{"compound": "Ba2CdSe3", "space_group": "Pnma", "system": "(001) surface", "method": "HSE06, as a correction to r²SCAN+rVV10", "remark": "from the mean of two faces 1.1 eV apart", "surface ionisation energy by HSE06 [eV]": 5.24, "surface electron affinity by HSE06 [eV]": 2.66}
{"compound": "Hf3ZrO8", "space_group": "P1", "system": "Hf self-interstitial", "method": "DD-RSH-CAM", "remark": "further charges may be stable", "transition level above valence band (+4/+3) [eV]": 4.72, "transition level below conduction band (+4/+3) [eV]": 2.06, "transition level above valence band (+3/0) [eV]": 5.08, "transition level below conduction band (+3/0) [eV]": 1.70}